When BiCu2InTe4 (I-4) is calculated with r2SCAN+rVV10, the volume of the unit cell is 505.3 Å³ and the number of atoms in the cell is 16. When monoclinic Cu2GeS3 (Cc) is calculated with DFT-r2SCAN, the volume of the unit cell is 438.3 Å³, the number of atoms in the cell is 24 and the volume per atom is 18.26 Å³. We ran DFT-r2SCAN on HfTi3GeSi7 (P-1) and found that its volume of the unit cell is 352.8 Å³ and its number of formula units Z is 2. We ran DFT-r2SCAN on EuCuGa3 (I4mm) and found that its volume of the unit cell is 187.4 Å³ and its number of atoms in the cell is 10. When Bi2O3 (R3m) is calculated with r2SCAN+rVV10, the volume of the unit cell (hexagonal axes, 15 atoms) is 274.4 Å³. When LaPtGaO6 (P312) is calculated with DFT-PBEsol, the volume of the unit cell (Z = 1) is 118.9 Å³ and the volume per atom is 13.21 Å³. We ran DFT-r2SCAN on CaTa4O11 (P6322) and found that its volume of the unit cell (Z = 2) is 411.8 Å³. We ran PET-OMat-S (machine-learned potential) on HfWC (P3m1) and found that its volume of the unit cell is 42.41 Å³, its number of atoms in the cell is 3 and its volume per atom is 14.14 Å³. We ran DFT-r2SCAN on Fe4Ni3 (I4/mmm) and found that its volume of the unit cell (14 atoms) is 157.6 Å³. When Cu7Ge (Fm-3m) is calculated with rMS-RPBEl, the volume of the unit cell is 381.3 Å³ and the number of atoms in the cell is 32. We ran DFT-PBEsol on PbGe14Si (P3m1) and found that its volume of the unit cell (Z = 1) is 379.2 Å³. We ran DFT (LDA) on In3P2N (I-4m2) and found that its volume of the unit cell (12 atoms) is 252.4 Å³ and its volume per atom is 21.03 Å³. When InGaAl2As2Sb2 (Cc) is calculated with DFT-PBE, the volume of the unit cell (32 atoms) is 900.6 Å³. When Co3ZnAl2 (P4/mmm) is calculated with DFT-HSE06, the volume of the unit cell (Z = 1) is 67.42 Å³. When YSc4AlN6 (P3m1) is calculated with PET-OMat-S+D3(BJ) (machine-learned potential), the volume of the unit cell (12 atoms) is 134.8 Å³ and the volume per atom is 11.23 Å³. We ran rSCAN on Ir6SiGe (I-42m) and found that its volume of the unit cell is 225.2 Å³, its number of formula units Z is 2 and its volume per atom is 14.07 Å³. We ran Stillinger-Weber (force field) on Cd4SeS3 (P-43m) and found that its volume of the unit cell (8 atoms) is 204.2 Å³ and its volume per atom is 25.53 Å³. We ran DFT-r2SCAN on TiNiSi (P-62m) and found that its volume of the unit cell is 116.5 Å³ and its number of atoms in the cell is 9. We ran DFT-PBE on BaSrZr2Se6 (P-6m2) and found that its volume of the unit cell is 283.8 Å³, its number of formula units Z is 1 and its volume per atom is 28.38 Å³. When WSI4 (P-1) is calculated with PET-OMat-S+D3(BJ) (machine-learned potential), the volume of the unit cell (12 atoms) is 393.1 Å³. When α-cristobalite SiO2 (P4_12_12) is calculated with Tersoff (force field), the volume of the unit cell is 183.6 Å³ and the number of atoms in the cell is 12. When Ca12PtV7O32 (P1) is calculated with DFT-r2SCAN, the volume of the unit cell is 663.0 Å³, the number of atoms in the cell is 52 and the volume per atom is 12.75 Å³. We ran DFT-PBEsol on GaNbO4 (I-4) and found that its volume of the unit cell is 299.4 Å³ and its number of formula units Z is 2. We ran DFT-r2SCAN on TiNb2O3 (P4/mmm) and found that its volume of the unit cell (Z = 1) is 72.30 Å³.